Calculated properties

Be(OH)2 [P212121] | the Bethe-Salpeter equation for an X-ray absorption spectrum (on r2SCAN's bands) | X-ray absorption cross section at the first maximum of the beryllium K edge from the Bethe–Salpeter equation: 8.300 Mb